{"formula": "tetragonal YAg2", "sg": "I4/mmm", "xc": "DFT-PBEsol", "frequency of the lowest Γ-point optical mode (negative values denote imaginary frequencies) [1/cm]": 108.8, "e-ph resistivity at 300 K (I ∥ ab) [μΩ-cm]": 10.24, "ρph(300 K) along c [μΩ-cm]": 11.56, "electron-phonon coupling strength λ": 0.181, "electron mean free path (EMFP) at 300 K [nm]": 16.04}
{"formula": "hexagonal LaNi3Cu2", "sg": "P6/mmm", "case": "under biaxial strain of +2.4% in the (0001) plane, other dimensions fixed", "xc": "DFT-PBEsol", "frequency of the lowest Γ-point optical mode (negative values denote imaginary frequencies) [1/cm]": 51.35}